DFT results

1. half-Heusler DyNiSb: r²SCAN (remark: signs depend on the cell's orientation) d14 (SHG) -204 pm/V